Task: estimate the DFT-r2SCAN result for Au7Pd4Pt (space group P-3m1).
Answer: ρλ along the worst axis 14.7 ×10⁻¹⁶ Ω m²

Task: estimate the DFT-r2SCAN result for Ge3Nb3V2 (space group P6_3/mcm).
Answer: ρλ along the worst axis 31.8 ×10⁻¹⁶ Ω m² and transport spin polarisation 2 %

Task: estimate the DFT-r2SCAN result for LaP2Pt2 (space group I4/mmm).
Answer: ρλ along the worst axis 58.5 ×10⁻¹⁶ Ω m²

Task: estimate the DFT-r2SCAN result for Ca2LaPtO6 (space group P21/c).
Answer: ρλ along the worst axis 191 ×10⁻¹⁶ Ω m² and transport spin polarisation -100 %

Q: What does DFT-r2SCAN give for Mg2NbRh3 (space group P4/mmm)?
A: The ρλ along the worst axis is 26.8 ×10⁻¹⁶ Ω m².

Q: What does DFT-r2SCAN give for ScGe3 (space group Cmcm)?
A: The ρλ along the worst axis is 29.1 ×10⁻¹⁶ Ω m².

Task: estimate the DFT-r2SCAN result for ScFeNiGe2 (space group I-4m2).
Answer: ρλ along the worst axis 33.0 ×10⁻¹⁶ Ω m²

Q: What does DFT-r2SCAN give for AgGa3Mg2 (space group Fmmm)?
A: The ρλ along the worst axis is 15.7 ×10⁻¹⁶ Ω m².

Task: estimate the DFT-r2SCAN result for AlZnZr (space group P6_3/mmc).
Answer: ρλ along the worst axis 30.5 ×10⁻¹⁶ Ω m²

Q: What does DFT-r2SCAN give for Co2PtZr (space group P4/mmm)?
A: The ρλ along the worst axis is 17.1 ×10⁻¹⁶ Ω m² and the transport spin polarisation is -33 %.

Q: What does DFT-r2SCAN give for UFeGa5 (space group P4/mmm)?
A: The ρλ along the worst axis is 27.6 ×10⁻¹⁶ Ω m².

Q: What does DFT-r2SCAN give for Au4Mg2YZr (space group P4/mmm)?
A: The ρλ along the worst axis is 11.6 ×10⁻¹⁶ Ω m².

Task: estimate the DFT-r2SCAN result for Au4Ba2In3Zn (space group P-4m2).
Answer: ρλ along the worst axis 21.5 ×10⁻¹⁶ Ω m²

Task: estimate the DFT-r2SCAN result for Ga4La2Ni3Rh (space group P-4m2).
Answer: ρλ along the worst axis 32.2 ×10⁻¹⁶ Ω m²

Q: What does DFT-r2SCAN give for SSbSc2 (space group R3m)?
A: The ρλ along the worst axis is 42.6 ×10⁻¹⁶ Ω m².

Q: What does DFT-r2SCAN give for Al11Fe4 (space group P-1)?
A: The ρλ along the worst axis is 52.6 ×10⁻¹⁶ Ω m² and the transport spin polarisation is 100 %.

Q: What does DFT-r2SCAN give for Cd3Na3O8Ru (space group R-3m)?
A: The ρλ along the worst axis is 507 ×10⁻¹⁶ Ω m² and the transport spin polarisation is 100 %.

Q: What does DFT-r2SCAN give for Al2MgRh4Sc (space group P4/mmm)?
A: The ρλ along the worst axis is 20.7 ×10⁻¹⁶ Ω m².

Q: What does DFT-r2SCAN give for Al4Au2Y (space group Pnma)?
A: The ρλ along the worst axis is 71.7 ×10⁻¹⁶ Ω m².

Q: What does DFT-r2SCAN give for Ru4Si12Tb3 (space group Cmce)?
A: The ρλ along the worst axis is 53.3 ×10⁻¹⁶ Ω m².

Task: estimate the DFT-r2SCAN result for AuGaY (space group Imm2).
Answer: ρλ along the worst axis 26.9 ×10⁻¹⁶ Ω m²

Task: estimate the DFT-r2SCAN result for CCoPdSc2 (space group P4/mmm).
Answer: ρλ along the worst axis 16.6 ×10⁻¹⁶ Ω m²

Q: What does DFT-r2SCAN give for AlAu4BaGa2 (space group R-3m)?
A: The ρλ along the worst axis is 59.5 ×10⁻¹⁶ Ω m².

Task: estimate the DFT-r2SCAN result for ScNb2Ru3 (space group P4/mmm).
Answer: ρλ along the worst axis 37.3 ×10⁻¹⁶ Ω m² and transport spin polarisation -11 %